r2SCAN+rVV10 run on C12H8MnN8 [P21] finished: nearest neighbours (C–H) = 1.08 Å, nearest neighbours (N–N) = 1.17 Å, nearest neighbours (C–N) = 1.33 Å, nearest neighbours (Mn–N) = 2.19 Å
r²SCAN run on FeGaIrZr [F-43m] finished: nearest neighbours (Fe–Ga) = 2.71 Å, nearest neighbours (Zr–Ir) = 2.71 Å
r²SCAN run on Ag3PdY4 [P4/mmm] finished: nearest neighbours (Y–Pd) = 3.05 Å, nearest neighbours (Y–Ag) = 3.12 Å
r2SCAN+U run on MnO6Si2Zn [C2/c] finished: nearest neighbours (Si–O) = 1.61 Å, nearest neighbours (Zn–O) = 1.91 Å, nearest neighbours (Mn–O) = 2.12 Å
r²SCAN run on SrNiRuGa2 [I-4m2] finished: nearest neighbours (Ni–Ga) = 2.41 Å, nearest neighbours (Ru–Ga) = 2.41 Å, nearest neighbours (Sr–Ga) = 3.34 Å
r2SCAN+rVV10 run on AgNiSb6 [C2/m] finished: nearest neighbours (Ni–Sb) = 2.55 Å, nearest neighbours (Ag–Sb) = 2.75 Å
r²SCAN run on Ag2F7Ir [C2/c] finished: nearest neighbours (Ir–F) = 1.93 Å, nearest neighbours (Ag–F) = 2.38 Å
r2SCAN+rVV10 run on Cl8H2NaNp [P-1] finished: nearest neighbours (H–Cl) = 1.29 Å, nearest neighbours (Np–Cl) = 2.49 Å, nearest neighbours (Na–Cl) = 2.78 Å
r²SCAN run on H16Mg7Ti [Fm-3m] finished: nearest neighbours (Ti–H) = 1.95 Å, nearest neighbours (Mg–H) = 2.02 Å
r²SCAN run on Al2MoO9Sr3 [P-3m1] finished: nearest neighbours (Al–O) = 1.85 Å, nearest neighbours (Mo–O) = 1.92 Å, nearest neighbours (Sr–O) = 2.63 Å
r²SCAN run on Mn6P4Sc [P-6m2] finished: nearest neighbours (Mn–P) = 2.31 Å, nearest neighbours (Sc–P) = 2.75 Å
r2SCAN+rVV10 run on CsPbBiS3 [P21/m] finished: nearest neighbours (Pb–S) = 2.69 Å, nearest neighbours (Bi–S) = 2.78 Å, nearest neighbours (Cs–S) = 3.41 Å